Computed values

| compound | symmetry | theory | result |
|---|---|---|---|
| HoMnCu4P3 | No. 62 | DFT (r2SCAN) | normalized first moment of the occupied P 3p projected density of states about E_F -4.71 eV |
| PbMnIn4S8 | No. 160 | DFT (r2SCAN) | normalized first moment of the occupied In 5s projected density of states about E_F -7.20 eV; In 5p orbital occupancy per atom 1.5; S 3p orbital occupancy per atom 4.7; normalized first moment of the occupied S 3p projected density of states about E_F -3.62 eV |
| Gd2CoSiI2 | No. 156 | r2SCAN+rVV10 | normalized first moment of the occupied Si 3p projected density of states about E_F -2.56 eV; I 5p orbital occupancy per atom 5.2; normalized first moment of the occupied I 5p projected density of states about E_F -3.36 eV |
| TiSbS3 | No. 62 | r2SCAN+rVV10 | normalized first moment of the occupied S 3p projected density of states about E_F -3.94 eV |
| CsUSe2 | R-3m | r2SCAN+rVV10 | normalized first moment of the occupied Se 4p projected density of states about E_F -3.53 eV |
| Sn4AsTe2S | No. 10 | r2SCAN+rVV10 | normalized first moment of the occupied S 3p projected density of states about E_F -3.60 eV |
| TiNbCAs | No. 186 | DFT (r2SCAN) | normalized first moment of the occupied As 4s projected density of states about E_F -11.46 eV; As 4p orbital occupancy per atom 3.6; normalized first moment of the occupied As 4p projected density of states about E_F -3.56 eV |
| YCuAs2 | No. 139 | DFT (r2SCAN) | normalized first moment of the occupied As 4p projected density of states about E_F -3.29 eV |
| Sb4As2Se3 | C2/m | r2SCAN+rVV10 | normalized first moment of the occupied As 4p projected density of states about E_F -3.04 eV; Se 4p orbital occupancy per atom 4.4; normalized first moment of the occupied Se 4p projected density of states about E_F -3.42 eV |